DFT results

CoW3 (Pm-3n) by PBEsol (remark: another spin order may be lower) -> total magnetic moment 1.10 μB per formula unit
BeMgTe2 (Pna21) by r2SCAN -> total magnetic moment 0.00 μB per formula unit
Cs2AgAuCl6 (P4/mmm) by r²SCAN+rVV10 -> total magnetic moment 0.00 μB per formula unit
LaSe3Yb (Cmcm) by r²SCAN+rVV10 -> total magnetic moment 0.00 μB per formula unit
Fe3Si2V (P-3m1) by r2SCAN -> total magnetic moment 0.00 μB per formula unit
Hg2P2Se6 (C2/m) by r²SCAN+rVV10 -> total magnetic moment 0.00 μB per formula unit
Mg7MoO4(O2)6 (P1) by r2SCAN (remark: the magnetic order is undecided) -> total magnetic moment 2.00 μB per formula unit
CrF6Pb (R-3m) by r²SCAN+rVV10 (remark: another spin order may be lower) -> total magnetic moment 2.0 μB per formula unit
Ni2Os (Immm) by r2SCAN -> total magnetic moment 0.98 μB per formula unit
AuIn2Sn (R-3m) by PBEsol -> total magnetic moment 0.00 μB per formula unit
Nb2Ni3Ge (P63/mmc) by r2SCAN -> total magnetic moment 3.11 μB per formula unit
antimony(III) telluride (C2/m) by optB86b-vdW -> total magnetic moment 0.00 μB per formula unit
SmAsO4 (I41/a) by HSE06 (remark: 4f moments left out) -> total magnetic moment 0.00 μB per formula unit
AlGaTe3 (Cc) by r²SCAN+rVV10 -> total magnetic moment 0.00 μB per formula unit
BaHLuO2 (P31) by HSEsol -> total magnetic moment 0.00 μB per formula unit
Cl3CrRb (P3121) by PBE+U -> total magnetic moment 4.0 μB per formula unit
ScRu2 (P63/mmc) by r²SCAN+rVV10 -> total magnetic moment 0.00 μB per formula unit
AgAuCe2Si2 (P3m1) by PBEsol (remark: another spin order may be lower) -> total magnetic moment 1.88 μB per formula unit
Mo7O48OsRb8Sb8 (Cm) by HSEsol (remark: the magnetic order is undecided) -> total magnetic moment 2.00 μB per formula unit
HgMnO8Tc2 (P-3m1) by r²SCAN+U+rVV10 -> total magnetic moment 0.00 μB per formula unit
CoO6WY2 (R-3) by PBEsol (remark: doubtful; another spin order may be lower) -> total magnetic moment 2.99 μB per formula unit
lutetium(III) telluride (Fddd) by r²SCAN+rVV10 -> total magnetic moment 0.00 μB per formula unit
Cl6CuRb2 (C2/c) by r2SCAN -> total magnetic moment 0.00 μB per formula unit
C3TiV2 (P-3m1) by r2SCAN -> total magnetic moment 0.00 μB per formula unit
AlNi2Se4 (P-3m1) by r²SCAN+rVV10 (remark: the magnetic order is undecided) -> total magnetic moment 0.86 μB per formula unit
Ba2O7Sb2 (Imma) by r2SCAN -> total magnetic moment 0.00 μB per formula unit
Br2S2TcZr (Imm2) by r2SCAN -> total magnetic moment 0.00 μB per formula unit
C3ReScTi (P-6m2) by r2SCAN -> total magnetic moment 0.00 μB per formula unit
EuPd2Sn2 (P4/nmm) by r2SCAN (remark: other calculations of this phase find no net moment) -> total magnetic moment 6.96 μB per formula unit
La2NiO4 (Fmmm) by PBEsol (remark: another spin order may be lower) -> total magnetic moment 0.88 μB per formula unit
CHf6 (R-3) by r2SCAN -> total magnetic moment 0.00 μB per formula unit
NbRe (Pm-3m) by r2SCAN -> total magnetic moment 0.00 μB per formula unit